Computed values

Ba3BiO3Cl3 in Pnma (at 300 K) was studied in r2SCAN+rVV10, where its median MFP of heat-carrying phonons equals 18 nm, its thermal-conductivity-weighted median phonon group velocity equals 1.5 km/s and its median lifetime of heat-carrying phonons equals 11 ps.
Within r2SCAN meta-GGA, Ba4Pd2PtO10 in P21/c is found to have a CBM effective mass of 3.60 m0.
CoPd<sub>3</sub>Cu in C2/m, No. 12 was studied in r2SCAN meta-GGA, where its volume equals 13.6 Å3/atom.
Within r2SCAN with HSE06 band edges, oxygen-site fluorine in beta-zinc(II) oxalate (site 4e at 0.2 0.2 0.82, in the growth that favours it most) (remark: further charges may be stable) is found to have a formation energy at the VBM for charge state +1 of -0.82 eV, a formation energy at the VBM for charge state 0 of 2.42 eV and a formation energy at the VBM for charge state -1 of 6.51 eV.
K<sub>3</sub>TaTe<sub>3</sub>S in R3m, No. 160 was studied in r2SCAN+rVV10, where its electron mass m* in the basal (ab) plane equals 0.94 m0 and its effective mass of electrons along the crystallographic c axis equals 2.7 m0.
Within r2SCAN+rVV10, C<sub>4</sub>H<sub>18</sub>B<sub>10</sub>N<sub>2</sub> in C2/c, No. 15 is found to have an energy above the hull (EAH) of 253 meV atom⁻¹, a cohesive energy of 4.36 eV/atom and a density of 1.16 g/cm3.
La<sub>4</sub>Cu<sub>2</sub>Au<sub>5</sub> in P2/m, No. 10 was studied in r2SCAN meta-GGA, where its electronic density of states at the Fermi level N(E<sub>F</sub>) equals 0.71 per eV per atom.
Within PBEsol+U, MgNiP<sub>2</sub>O<sub>7</sub> in C2, No. 5 is found to have an elastic constant C<sub>44</sub> of 100 GPa, an elastic constant C<sub>55</sub> of 71.0 GPa, an elastic constant C<sub>66</sub> of 37.9 GPa, an elastic constant C<sub>15</sub> of 11.4 GPa, an elastic constant C<sub>25</sub> of 17.8 GPa and an elastic constant C<sub>35</sub> of 12.1 GPa.
La<sub>3</sub>Rh<sub>3</sub>Si<sub>2</sub> in Pnma, No. 62 was studied in r2SCAN meta-GGA, where its volume equals 21.8 Å3/atom.
Within r2SCAN meta-GGA, DyAgGe in P-62m, No. 189 is found to have an ω<sub>p</sub> of 1.35 eV, a r.m.s. Fermi speed of 3.93 ×10⁵ m/s, a product of resistivity and mean free path of 115 ×10⁻¹⁶ Ω m², a min. plasma freq. of 0.89 eV, a highest plasma frequency ω<sub>p</sub> in any direction of 1.97 eV and a ρ × λ (best axis) of 58.7 ×10⁻¹⁶ Ω m².
Electrons in Li2CdGeO4 in Pmn21 was studied in HSE06 + SOC, where its thermoelectric power at 600 K and a carrier density of 1e+18 cm⁻³ equals -458 μV K⁻¹, its thermoelectric power at 600 K and a carrier density of 1e+19 cm⁻³ equals -264 μV K⁻¹ and its thermoelectric power at 600 K and a carrier density of 1e+20 cm⁻³ equals -100 μV K⁻¹.
Cs₂RhCl₂F₄ in I4/mmm, tetragonal was studied in r2SCAN shifted to the HSE06 gap, where its calculated onset–gap separation (E<sub>onset</sub> − E<sub>gap</sub>) equals 2.59 eV, its lowest photon energy with direct absorption coefficient α<sub>dir</sub> ≥ 10 μm⁻¹ equals 5.02 eV, its direct-transition absorption coefficient α(589 nm) equals 0.17 per μm and its η<sub>max</sub> of an ideal 0.5 μm thick solar cell (direct transitions only) equals 2.8 %.
Mn<sub>3</sub>Pd<sub>5</sub>Sn<sub>2</sub> in R-3m, No. 166 was studied in r2SCAN meta-GGA, where its max. atomic moment equals 4.20 μB, its volume magnetization μ<sub>0M</sub> equals 0.00 T, its absolute value of the spin polarization at E<sub>F</sub> equals 0.00 % and its E(lowest non-FM order) − E(FM) equals -28 meV per magnetic atom.
Pd3AuTe6 in R3 was studied in r2SCAN+rVV10, where its interband contribution to ε<sub>2</sub> at 3 eV equals 7.2 and its interband contribution to ε<sub>2</sub> at 5 eV equals 5.1.
Sr3Ga3Al2 in Cmcm was studied in r2SCAN meta-GGA, where its Sr 4d projected DOS at the Fermi level (states/eV per Sr atom) equals 0.27, its Ga 4s projected DOS at the Fermi level (states/eV per Ga atom) equals 0.025, its Ga 4p projected DOS at the Fermi level (states/eV per Ga atom) equals 0.34 and its Al 3p projected DOS at the Fermi level (states/eV per Al atom) equals 0.18.
P-3m1 CaMg2N2(0001) on P63/mmc BN(0001) was studied in r2SCAN+rVV10, where its W<sub>sep</sub> equals 0.325 J/m², its closest atomic contact across the interface equals 2.99 angstrom and its interfacial dipole shift equals 0.706 eV.